{"compound": "Zr2CuN", "space_group": "Cmcm", "method": "r2SCAN", "Zr 4d orbital occupancy per atom": 2.8, "Zr 4d-band center vs. E_F (occupied states) [eV]": -2.64, "Cu 3d orbital occupancy per atom": 9.7, "Cu 3d-band center vs. E_F (occupied states) [eV]": -3.23, "N 2p orbital occupancy per atom": 4.1, "N 2p-band center vs. E_F (occupied states) [eV]": -5.14}
{"compound": "VSb3(PO4)6", "space_group": "R3", "method": "r2SCAN+U", "P 3p orbital occupancy per atom": 1.0, "P 3p-band center vs. VBM (occupied states) [eV]": -7.16, "O 2p orbital occupancy per atom": 4.9, "O 2p-band center vs. VBM (occupied states) [eV]": -4.81}
{"compound": "Ti3Ga5", "space_group": "Cmcm", "method": "r2SCAN", "Ti 3d orbital occupancy per atom": 3.0, "Ti 3d-band center vs. E_F (occupied states) [eV]": -1.69, "Ga 4s orbital occupancy per atom": 1.0, "Ga 4s-band center vs. E_F (occupied states) [eV]": -6.97, "Ga 4p orbital occupancy per atom": 2.3, "Ga 4p-band center vs. E_F (occupied states) [eV]": -3.78}
{"compound": "C12H11BrO2", "space_group": "P21", "method": "r2SCAN+rVV10", "Br 4p orbital occupancy per atom": 5.0, "Br 4p-band center vs. VBM (occupied states) [eV]": -2.34}
{"compound": "K2HfCl6 (potassium hexachlorohafnate)", "space_group": "P21/c", "method": "r2SCAN+rVV10", "K 3p orbital occupancy per atom": 6.0, "K 3p-band center vs. VBM (occupied states) [eV]": -11.10, "Hf 5d orbital occupancy per atom": 2.4, "Cl 3p orbital occupancy per atom": 5.5, "Cl 3p-band center vs. VBM (occupied states) [eV]": -1.19}
{"compound": "YRh2Sn", "space_group": "I4/mmm", "method": "r2SCAN", "Sn 5p orbital occupancy per atom": 2.7, "Sn 5p-band center vs. E_F (occupied states) [eV]": -3.75}
{"compound": "Sb2O3(TeO3)2", "space_group": "P21/c", "method": "r2SCAN", "Te 5p orbital occupancy per atom": 1.8, "Te 5p-band center vs. VBM (occupied states) [eV]": -4.06, "O 2p orbital occupancy per atom": 5.0, "O 2p-band center vs. VBM (occupied states) [eV]": -2.37}
{"compound": "YNi(SO4)(OH)3", "space_group": "Pnma", "method": "r2SCAN+U", "S 3p orbital occupancy per atom": 1.2, "S 3p-band center vs. VBM (occupied states) [eV]": -7.18, "O 2p orbital occupancy per atom": 5.0, "O 2p-band center vs. VBM (occupied states) [eV]": -3.62}